Calculated properties

In3AlP2 in Ibam | hybrid DFT (HSE06) | cell volume: 566.6 Å³ | number of formula units Z: 4 | volume per atom: 23.61 Å³
La2TiNiO6 in #123 | MACE-MPA-0 (machine-learned potential) | unit cell volume (Z = 1): 121.7 Å³ | volume per atom: 12.17 Å³